DFT results

formula	space group	method	remark	result
LiPd$_2$Pt	Cmmm	r2SCAN	-	magnetic moment per formula unit 0.00 μB
Co16Ru47Ga	Cm	r2SCAN	-	net magnetic moment 0.24 μB per formula unit
LiFeS2	P-3m1	vdW-DF-cx	another spin order may be lower	total spin moment per formula unit 1.00 μB
BaHf(BO$_3$)$_2$	R-3	r2SCAN	-	magnetic moment per formula unit 0.00 μB
Li23Nb8O32	Cm	r2SCAN	the magnetic order is undecided	total spin moment 1.00 μB/formula unit
Ba$_2$FeWO$_6$	Fm-3m	LAK	-	net moment 4.0 μB/formula unit
Co2As2O5	P-1	r2SCAN+U	the magnetic order is undecided	net moment per formula unit 3.00 μB
Ti2Be	I4/mcm	r2SCAN	-	magnetic moment 0.00 μB per formula unit
Tl$_2$SbF$_5$	I4mm	vdW-DF-cx	-	net magnetic moment 0.00 μB per formula unit
Mn3TiN3	Pmmm	r2SCAN	-	net magnetic moment per formula unit 0.00 μB
BaAl$_2$C$_2$	I4/mmm	r2SCAN	-	magnetic moment 0.00 μB/formula unit
kutnohorite CaMnC$_2$O$_6$	-	mBJ	other calculations of this phase find no net moment	total magnetic moment 5.0 μB/formula unit
half-Heusler MnPtSn	F-43m	vdW-DF2	-	total magnetic moment 3.8 μB/formula unit
MnFeCo$_2$	Immm	PBEsol	another spin order may be lower	net moment per formula unit 8.73 μB
potassium magnesium chloride (KMgCl$_3$)	Pm-3m	r2SCAN+rVV10	-	total magnetic moment 0.00 μB per formula unit
Fe$_2$PtPd$_2$Ni$_3$	Pmm2	PBEsol	another spin order may be lower	magnetic moment per formula unit 9.27 μB
Ti8CoPd3	P4/mmm	r2SCAN	other calculations of this phase find no net moment	magnetic moment per formula unit 0.66 μB
Rb2NaSmCl6	Fm-3m	r2SCAN	another spin order may be lower	total spin moment 5.0 μB/formula unit
VWCu$_2$	P2$_1$/m	r2SCAN	the magnetic order is undecided	magnetic moment per formula unit 0.17 μB
TlPb$_2$ScS$_4$	Cmmm	r2SCAN+rVV10	-	total magnetic moment 0.00 μB per formula unit
Lu$_2$C	R-3m	PBE	-	net magnetic moment per formula unit 0.2 μB
Cs$_2$Ga$_2$O(BO$_3$)$_2$	C222$_1$	r2SCAN	-	net magnetic moment per formula unit 0.00 μB
Rb$_3$CdNi$_2$F$_9$	P-3m1	r2SCAN+U	-	net moment per formula unit 0.00 μB
NiMoO$_3$	R-3	PBEsol+SOC	another spin order may be lower	total spin moment per formula unit 1.04 μB
CuNi$_2$Co$_3$	P4/mmm	OFR2	-	magnetic moment 6.61 μB/formula unit
Mo$_4$Ru	C2/m	r2SCAN	-	magnetic moment 0.00 μB per formula unit
AlHSe	P21/c	r2SCAN+rVV10	-	magnetic moment per formula unit 0.00 μB
NdCdAsO	P4/nmm	r2SCAN+rVV10	4f moments left out	magnetic moment per formula unit 0.00 μB
Ag$_2$SnTe$_3$	Cc	r2SCAN+rVV10	-	magnetic moment per formula unit 0.00 μB
NiGe$_{53}$	F-43m	r2SCAN	-	net magnetic moment 0.00 μB per formula unit
Na$_2$Tl$_3$MnS$_4$	P1	r2SCAN	-	total magnetic moment 0.00 μB/formula unit
GdPd$_2$Ga$_2$Si	Cmmm	SOGGA	another spin order may be lower	net magnetic moment 6.99 μB/formula unit